When D022 niobium trialuminide (NbAl3) is calculated with PBEsol+DMFT, the Sommerfeld coefficient γ is 1.656 mJ/(mol K²).
We ran r2SCAN meta-GGA on AlGaAu2Eu (space group P4/nmm, tetragonal) and found that its E above hull is 0.0 meV atom⁻¹, its cohesive energy (E_coh) is 3.80 eV per atom, its density of states at the Fermi level is 0.63 per eV per atom, its bare Sommerfeld coefficient is 7.45 mJ/(mol K²), its mass per unit volume is 10.35 g/cc and its SOC-corrected formation energy is -0.736 eV per atom.
When TaHfMoC3 (space group Imm2, orthorhombic) is calculated with PBEsol+DMFT, the Sommerfeld coefficient γ is 5.928 mJ/(mol K²).
We ran PET-OMAD-S (machine-learned potential) on Sr2SbI (space group R-3m) and found that its S(298.15 K) is 198.76 J/(mol K).
We ran r²SCAN+rVV10 on Ti20.4Zr8.2Pb7.1O64.3 glass (remark: a learned potential made the glass) and found that its S_vib(300 K) is 2.45 k_B per atom and its ZPE is 67.7 meV atom⁻¹.
We ran r²SCAN+rVV10 on ZrP2Se6 (space group R3, rhombohedral) and found that its CV,m at 50 K is 77.4 J/(mol K), its CV,m at 100 K is 135.9 J/(mol K), its CV,m at 200 K is 185.4 J/(mol K), its CV,m at 298 K is 203.4 J/(mol K), its CV,m at 600 K is 218.7 J/(mol K) and its CV,m at 1000 K is 222.3 J/(mol K).
When Pt3Mo (space group Pm-3m, cubic) is calculated with PBEsol+DMFT, the Sommerfeld coefficient γ is 23.844 mJ/(mol K²).
We ran r2SCAN meta-GGA on Np2CrS6 (space group P21/c, monoclinic) and found that its E above hull is 81 meV atom⁻¹, its cohesive energy (E_coh) is 4.80 eV per atom, its density of states at the Fermi level is 0.28 per eV per atom, its bare Sommerfeld coefficient is 5.94 mJ/(mol K²), its mass per unit volume is 6.55 g/cc and its SOC-corrected formation energy is -1.466 eV per atom.